With Boltzmann equation in r²SCAN+U, we obtain for the manganese iron oxide Mn₅Fe₄O₁₂ (space group No. 2) (remark: without scattering by spins) a r2SCAN+U Boltzmann-transport phonon thermal conductivity anisotropy factor (highest/lowest direction) at T = 300 K of 1.20, a lattice thermal conductivity along the least conductive direction at 300 K (BTE, r2SCAN+U) of 10.78 W/m-K and an average κ_lat (r2SCAN+U, 300 K) of 11.93 W/m-K.